Compound  Space group  Method  Result
PdRh₂Hf  No. 123  PET-OMAD-S (machine-learned potential)  cell volume V (4 atoms) 59.69 Å³
Ba₄AsBr₂Cl₃  No. 44  PET-OMat-S (machine-learned potential)  cell volume V 793.0 Å³; number of atoms in the cell 20
ThCu2Pb2  P4/nmm  DFT (PBEsol)  cell volume V (Z = 2) 216.4 Å³
Au₃Ni₁₂Co  No. 123  vdW-DF2  cell volume V 214.0 Å³; number of atoms in the cell 16; volume per atom 13.38 Å³
Y2Co2Al  Immm  r2SCAN meta-GGA  cell volume V (Z = 2) 191.2 Å³
Hf₂CuNaSe₅  No. 63  r2SCAN meta-GGA  cell volume V 852.8 Å³; number of formula units Z 4
Al₂GaIn₂P₅  No. 119  PET-OMAD-S (machine-learned potential)  cell volume V 445.0 Å³; number of formula units Z 2
ZnBa₃₅O₃₆  No. 8  r²SCAN0  cell volume V 2915 Å³; number of atoms in the cell 144
PtNi3Al4  Pm  r²SCAN+rVV10  cell volume V 100.6 Å³; number of formula units Z 1
Cd₂Ca₃P₄  No. 12  HISS  cell volume V 402.6 Å³; number of formula units Z 2; volume per atom 22.37 Å³
ZnMg₄O₅  No. 139  DFT (PBEsol)  cell volume V 188.7 Å³; number of formula units Z 2; volume per atom 9.437 Å³
La5BiTe4  I4/mmm  r²SCAN+rVV10  cell volume V 685.0 Å³; number of atoms in the cell 20; volume per atom 34.25 Å³